1. Ag4Zn5 (space group No. 139): r²SCAN imaginary part of the interband dielectric function at 3 eV 9.2, imaginary part of the interband dielectric function at 5 eV 3.1
2. MgTa3S6 (space group No. 182): r²SCAN imaginary part of the interband dielectric function at 3 eV 9.5, imaginary part of the interband dielectric function at 5 eV 8.0
3. Mg8InAl2 (space group No. 44): r²SCAN imaginary part of the interband dielectric function at 0.5 eV 60, imaginary part of the interband dielectric function at 0.75 eV 31, imaginary part of the interband dielectric function at 1 eV 50, imaginary part of the interband dielectric function at 1.25 eV 71, imaginary part of the interband dielectric function at 1.5 eV 60, imaginary part of the interband dielectric function at 2 eV 28
4. Ir2PdZn9 (space group No. 123): r²SCAN imaginary part of the interband dielectric function at 3 eV 8.7, imaginary part of the interband dielectric function at 5 eV 8.5
5. Y2BiSe (space group No. 166): r2SCAN+rVV10 imaginary part of the interband dielectric function at 3 eV 11, imaginary part of the interband dielectric function at 5 eV 9.2
6. Ca2Cu4GeP3 (space group No. 115): r²SCAN imaginary part of the interband dielectric function at 3 eV 13, imaginary part of the interband dielectric function at 5 eV 8.3
7. MnAu4Bi (space group P4/mmm): r²SCAN imaginary part of the interband dielectric function at 0.5 eV 74, imaginary part of the interband dielectric function at 0.75 eV 50, imaginary part of the interband dielectric function at 1 eV 38, imaginary part of the interband dielectric function at 1.25 eV 38, imaginary part of the interband dielectric function at 1.5 eV 33, imaginary part of the interband dielectric function at 2 eV 18
8. Y3Ir2Al9 (space group No. 71): r²SCAN imaginary part of the interband dielectric function at 3 eV 16, imaginary part of the interband dielectric function at 5 eV 9.9
9. ordered LaPt2Sn0.5Si1.5 (space group No. 115): r²SCAN imaginary part of the interband dielectric function at 0.5 eV 49, imaginary part of the interband dielectric function at 0.75 eV 38, imaginary part of the interband dielectric function at 1 eV 26, imaginary part of the interband dielectric function at 1.25 eV 21, imaginary part of the interband dielectric function at 1.5 eV 19, imaginary part of the interband dielectric function at 2 eV 12
10. WNiPt3 (space group C2/c): r²SCAN imaginary part of the interband dielectric function at 0.5 eV 84, imaginary part of the interband dielectric function at 0.75 eV 57, imaginary part of the interband dielectric function at 1 eV 43, imaginary part of the interband dielectric function at 1.25 eV 43, imaginary part of the interband dielectric function at 1.5 eV 43, imaginary part of the interband dielectric function at 2 eV 37
11. Ca3Mg7Cu4 (space group No. 12): r²SCAN imaginary part of the interband dielectric function at 0.5 eV 138, imaginary part of the interband dielectric function at 0.75 eV 74, imaginary part of the interband dielectric function at 1 eV 39, imaginary part of the interband dielectric function at 1.25 eV 21, imaginary part of the interband dielectric function at 1.5 eV 14, imaginary part of the interband dielectric function at 2 eV 6.7
12. Y3Mg2Pt3In (space group No. 38): r²SCAN imaginary part of the interband dielectric function at 0.5 eV 79, imaginary part of the interband dielectric function at 0.75 eV 49, imaginary part of the interband dielectric function at 1 eV 32, imaginary part of the interband dielectric function at 1.25 eV 25, imaginary part of the interband dielectric function at 1.5 eV 17, imaginary part of the interband dielectric function at 2 eV 15
13. Sc4SnTe4 (space group No. 12): r2SCAN+rVV10 imaginary part of the interband dielectric function at 0.5 eV 6.2, imaginary part of the interband dielectric function at 0.75 eV 2.8, imaginary part of the interband dielectric function at 1 eV 6.9, imaginary part of the interband dielectric function at 1.25 eV 15, imaginary part of the interband dielectric function at 1.5 eV 15, imaginary part of the interband dielectric function at 2 eV 11
14. Ca2NiCu3Sb4 (space group No. 115): r²SCAN imaginary part of the interband dielectric function at 3 eV 11, imaginary part of the interband dielectric function at 5 eV 6.6
15. RhPdIn2 (space group No. 123): r²SCAN imaginary part of the interband dielectric function at 0.5 eV 44, imaginary part of the interband dielectric function at 0.75 eV 27, imaginary part of the interband dielectric function at 1 eV 12, imaginary part of the interband dielectric function at 1.25 eV 8.2, imaginary part of the interband dielectric function at 1.5 eV 7.7, imaginary part of the interband dielectric function at 2 eV 8.7
16. Y3Sc5S8 (space group No. 166): r²SCAN imaginary part of the interband dielectric function at 0.5 eV 11, imaginary part of the interband dielectric function at 0.75 eV 3.9, imaginary part of the interband dielectric function at 1 eV 2.5, imaginary part of the interband dielectric function at 1.25 eV 2.1, imaginary part of the interband dielectric function at 1.5 eV 1.7, imaginary part of the interband dielectric function at 2 eV 1.5